DFT results

Experiment gives CuGaS2 (I-42d) a band gap of 2.53 eV. Calculations on CuAu-ordered CuGaS2 in P-4m2 with HSE yield a calculated band-gap energy of 1.79 eV.
Calculations on V2W2FeB4 in C2/m with r²SCAN yield a calculated band-gap energy of 0.00 eV.
Calculations on LaCaAuAg in F-43m with MS0 yield a calculated band-gap energy of 0.00 eV.
Measurements on CdTe (F-43m) find a band gap of 1.5 eV (zinc blende). With HSE06+D3, we obtain for sphalerite-type CdTe a calculated band-gap energy of 1.69 eV.